Computed values

| crystal | space group | functional | result | experiment |
|---|---|---|---|---|
| rhombohedral Gd2Ni7 | R-3m, no. 166 | DFT-r2SCAN | magnetisation 1.17 T; spin polarisation at Fermi level 51 % | Gd2Ni7 (phase not stated): saturation moment per atom = 1.406 μB (probably not fully saturated) |
| Sr3Al | Cmcm | DFT-r2SCAN | magnetisation 0.016 T; spin polarisation at Fermi level -55 % | - |
| tetragonal ScZr2Co | P4mm, no. 99 | DFT-r2SCAN | magnetisation 0.12 T; spin polarisation at Fermi level 17 % | - |
| triclinic CuNi2Ti3(PO4)6 | P1, no. 1 | r²SCAN+U | magnetisation 0.14 T | - |
| Ba3Ca13 | P-6m2 | DFT-r2SCAN | magnetisation 0.00 T | - |
| monoclinic Rb4AmO4 | C2/m, no. 12 | DFT-r2SCAN | magnetisation 0.30 T; spin polarisation at Fermi level 79 % | - |
| orthorhombic AgCuCo2F8 | Cmmm, no. 65 | r²SCAN+U | magnetisation 0.32 T; spin polarisation at Fermi level 100 % | - |
| trigonal CsSrMn2I8 | P-3, no. 147 | r²SCAN+U+rVV10 | magnetisation 0.20 T; spin polarisation at Fermi level 100 % | - |